Simulation summary

K$_{2}$Ce$_{2}$PuSe$_{6}$ (potassium cerium plutonium selenide) (C2/m, no. 12)
functional: r2SCAN+rVV10
Ce 5d partial density of states at the Fermi level per eV per Ce atom: 0.031
Ce 4f partial density of states at the Fermi level per eV per Ce atom: 4.87
Pu 6d partial density of states at the Fermi level per eV per Pu atom: 0.008
Pu 5f partial density of states at the Fermi level per eV per Pu atom: 3.93
Se 4p partial density of states at the Fermi level per eV per Se atom: 0.037

Ge3S2Se4 (P-3m1)
functional: rev-vdW-DF2
volume: 22 Å³ per atom